| Crystal | Space group | System | Theory | Change in total cell magnetisation on addition of one silver atom [Bohr magnetons] |
|---|---|---|---|---|
| tetragonal Mg₁₄GeTe₁₆ | #121 | Ag in an interstitial position (Agᵢ) | r2SCAN+rVV10 | 1 |